Calculations on ordered Cd$_{0.25}$Zn$_{0.75}$WO$_{4}$ (P2) with GGA-PBEsol yield a static dielectric constant κ of 18.8.
With GGA-PBEsol, we obtain for BaSiP$_{2}$O$_{8}$ (C2/m) (-2% axial strain in the [010] direction) a static dielectric constant κ of 8.5.
Calculations on Sr$_{6}$CoRu$_{2}$O$_{12}$ (C2/m) with r2SCAN+U and PBEsol+U yield a static dielectric constant κ of 20.9.
Calculations on InWN$_{3}$ (P2$_{1}$/m) with GGA-PBEsol yield a static dielectric constant κ of 25.3.
Calculations on MgNi$_{2}$TeO$_{6}$ (P2$_{1}$/c) with r2SCAN+U and HSE06 yield a static dielectric constant κ of 16.3.
Calculations on YTlSe$_{2}$ (P6$_{3}$/mmc) (+2% biaxial (0001) strain at constant perpendicular cell length) with r²SCAN yield a static dielectric constant κ of 24.0.
When Li3BO3 (P21/c) is measured, the static permittivity is 5 (ceramic, microwave frequency). Calculations on Li$_{3}$BO$_{3}$ (P2$_{1}$/c) with BLYP yield a static dielectric constant κ of 7.5.
Calculations on Li2BaMnV2O8 (P-3) with r2SCAN+U and HSE06 yield a static dielectric constant κ of 10.5.
With GGA-PBEsol, we obtain for Cd$_{3}$Zn$_{3}$S$_{2}$Se$_{4}$ (P3m1) (remark: doubtful) a static dielectric constant κ of 10.4.
With GGA-PBEsol, we obtain for AuGaSe$_{2}$ (P4$_{2}$/m) a static dielectric constant κ of 7.1.
With GGA-PBEsol, we obtain for LiMgBO$_{3}$ (P-1) a static dielectric constant κ of 6.4.
Measurements on Ca3Al2O6 (Pa-3) find a static permittivity of 14.5 (ceramic, microwave frequency, sintered at 1425 C). With r2SCAN+D3(BJ), we obtain for Ca$_{3}$Al$_{2}$O$_{6}$ (I4/mmm) a static dielectric constant κ of 14.9.
Calculations on MnW(PO$_{4}$)$_{2}$ (P2$_{1}$/m) with r2SCAN+U and HSE06 yield a static dielectric constant κ of 7.3.
With r2SCAN+U and HSE06, we obtain for MgCoF$_{6}$ (R-3) a static dielectric constant κ of 5.3.
With r2SCAN+U and HSE06, we obtain for olivine-type CaMnGeO$_{4}$ a static dielectric constant κ of 8.5.
Calculations on KAcSeTe (R3m) with r²SCAN yield a static dielectric constant κ of 11.1.